Simulation summary

When ZrCuGa2 (P4/nmm, no. 129) is calculated with r2SCAN+rVV10, the cell volume V is 130.7 Å³ and the number of atoms in the cell is 8.